compound	space group	case	method	result
Ag2NiInF8 (silver nickel indium fluoride)	P2/m, monoclinic	-	r²SCAN+U	E_hull 46 meV atom⁻¹; DOS at E_F 0.17 per eV per atom; γ_band 4.9 mJ/(mol K²); mass density 5.21 g/cc
Sr-La-Pt-Sn compound Sr2LaPt4Sn3	P-4m2, tetragonal	-	r²SCAN	E_hull 75 meV atom⁻¹; E_coh 4.91 eV per atom; DOS at E_F 0.45 per eV per atom; γ_band 10.5 mJ/(mol K²); mass density 9.71 g/cc; formation energy per atom including spin-orbit coupling -0.878 eV per atom
Ti-Ag compound TiAg3	P6_3/mmc, hexagonal	(0001) biaxial strain, ε = -2%	PBEsol+DMFT	electronic specific-heat coefficient γ 19.040 mJ/(mol K²)
Hf-Co-Ag compound Hf2Co2Ag	P4/mbm, tetragonal	-	r²SCAN	E_hull 159 meV atom⁻¹; E_coh 5.18 eV per atom; DOS at E_F 0.67 per eV per atom; γ_band 7.90 mJ/(mol K²); mass density 11.93 g/cc; formation energy per atom including spin-orbit coupling -0.178 eV per atom
VWAs2 (vanadium tungsten arsenide)	Pmc2_1, orthorhombic	-	PBEsol+DMFT	electronic specific-heat coefficient γ 7.968 mJ/(mol K²)
C4H6O4	P2_1/c, monoclinic	-	r²SCAN+rVV10	constant-volume heat capacity (Cv, 50 K) 29 J/(mol K); constant-volume heat capacity (Cv, 100 K) 62 J/(mol K); constant-volume heat capacity (Cv, 200 K) 98 J/(mol K); constant-volume heat capacity (Cv, 298 K) 132 J/(mol K); constant-volume heat capacity (Cv, 600 K) 214 J/(mol K); constant-volume heat capacity (Cv, 1000 K) 272 J/(mol K)
half-Heusler BiCoHf	-	-	r²SCAN	50 K vibrational entropy 11.4 J/(mol K); 100 K vibrational entropy 37.5 J/(mol K); 200 K vibrational entropy 79.2 J/(mol K); 298 K vibrational entropy 106.8 J/(mol K); 600 K vibrational entropy 157.8 J/(mol K); 1000 K vibrational entropy 195.6 J/(mol K)
Ta2MnCoIr2Zn2	P-4m2	-	r²SCAN	E_hull 27 meV atom⁻¹; E_coh 5.55 eV per atom; DOS at E_F 0.30 per eV per atom; γ_band 5.68 mJ/(mol K²); mass density 14.23 g/cc; formation energy per atom including spin-orbit coupling -0.416 eV per atom
TiSn2Te3Se3	P1, triclinic	-	PBEsol+DMFT	electronic specific-heat coefficient γ 10.485 mJ/(mol K²)
TiAu6Ag	C2/m	-	PBEsol+DMFT	electronic specific-heat coefficient γ 11.096 mJ/(mol K²)
Ni-Pt compound NiPt3	P4/mmm, tetragonal	-	r²SCAN	50 K vibrational entropy 17.2 J/(mol K); 100 K vibrational entropy 54.8 J/(mol K); 200 K vibrational entropy 112.4 J/(mol K); 298 K vibrational entropy 149.6 J/(mol K); 600 K vibrational entropy 217.6 J/(mol K); 1000 K vibrational entropy 268.4 J/(mol K)
BaLa2(TeO6)(O2)	P-1	-	r²SCAN	constant-volume heat capacity (Cv, 50 K) 60 J/(mol K); constant-volume heat capacity (Cv, 100 K) 121 J/(mol K); constant-volume heat capacity (Cv, 200 K) 199 J/(mol K); constant-volume heat capacity (Cv, 298 K) 240 J/(mol K); constant-volume heat capacity (Cv, 600 K) 281 J/(mol K); constant-volume heat capacity (Cv, 1000 K) 292 J/(mol K)